Calculated properties

Compound & Symmetry & Functional & Result \\
\hline
Zr3NiRhPdAl3 & P-6 & r²SCAN & resistivity at 300 K (a) 200 μΩ cm; resistivity at 300 K (c) 17 μΩ cm \\
W$_{2}$NiB$_{2}$ & Immm & PBEsol with spin–orbit coupling & resistivity at 300 K (a) 36 μΩ cm; resistivity at 300 K (b) 35 μΩ cm; resistivity at 300 K (c) 50 μΩ cm \\
FePd$_{6}$Cu & P4/mmm & PBEsol & resistivity at 300 K (a) 6.1 μΩ cm; resistivity at 300 K (c) 6.6 μΩ cm \\
BaAg5 & P6/mmm & r²SCAN & resistivity at 300 K (a) 36 μΩ cm; resistivity at 300 K (c) 12 μΩ cm \\